Q: What does r²SCAN+rVV10 give for K2CeBr4Cl2 [C2/m, no. 12]?
A: The energy above the convex hull is 25 meV atom⁻¹, the cohesive energy is 3.67 eV/atom and the theoretical density is 3.44 g/cm3.

Task: estimate the r²SCAN+U result for Na2TlMnF8 [C2/m].
Answer: abs(m_spin) on Mn (SOC) 3.26 μB and total spin magnetization with SOC 4.00 μB per formula unit